When RbIrCdH6 (P312) is calculated with r2SCAN, the electron effective mass is 1.10 m_e.
When BaSeF (C2/m) is calculated with r2SCAN+rVV10, the electron effective mass is 2.20 m_e.
When C₂H₁₈CdN₂O₁₂S₂ (P1̄) ((001) in-plane biaxial strain of -0.8%) is calculated with r2SCAN+D3(BJ) (remark: doubtful: the cell isn't fully relaxed), the electron effective mass is 0.83 m_e.
We ran r2SCAN on lithium barium cobalt hydride (LiBaCoH₆) (P312) and found that its electron effective mass is 1.90 m_e.
When holmium aluminum fluoride (HoAlF₆) (Fm3̄m) is calculated with r2SCAN, the electron effective mass is 0.62 m_e.
When Mg₅BeS₃Se₃ (P3m1) is calculated with MS1, the electron effective mass is 0.27 m_e.
When SrCuAs (I41md) is calculated with r2SCAN, the electron effective mass is 0.96 m_e.
We ran r2SCAN on a sheet of In3GaTe4 and found that its electron effective mass is 0.20 m_e.
We ran r2SCAN on chromium plutonium sulfide (Cr₂Pu₅S₁₂) (C2/m) and found that its electron effective mass is 12.00 m_e.
When Ge6SnSi3C6 (Pm) is calculated with TASK, the electron effective mass is 0.27 m_e.
When FeHfSbO₆ (P4₂nm) is calculated with r2SCAN+U, the electron effective mass is 3.80 m_e.
We ran r2SCAN on infinite-layer CaCuO₂ and found that its electron effective mass is 0.77 m_e.
When C₅H₁₂ClNO (P2₁/c) is calculated with r2SCAN+rVV10, the electron effective mass is 3.30 m_e.
We ran r2SCAN+rVV10 on C₄H₇LiO₂ (P2₁/c) and found that its electron effective mass is 3.40 m_e.
When Li4BiNiO6 (C2) is calculated with r2SCAN+U, the electron effective mass is 4.40 m_e.
We ran r2SCAN on Li8PoO6 (R-3) and found that its electron effective mass is 1.00 m_e.